First-principles data

Task: estimate the PBEsol result for the (100) surface of Ti2Co3Al in Cmmm (8.2 Å film).
Answer: surface energy 2.15 J/m²

Task: estimate the r²SCAN+rVV10 result for the (133) surface of Ga3Te2Se in Cm, No. 8 (remark: may be polar).
Answer: surface energy 0.46 J/m²

Task: estimate the r2SCAN result for the (10-10) surface of C14 Laves phase Co2Ta (top layer Ta2Co, then 2 Co).
Answer: surface energy 2.82 J/m²

Task: estimate the r2SCAN result for the (211) surface of Cu2Sc in I4/mmm, No. 139.
Answer: surface energy 1.74 J/m²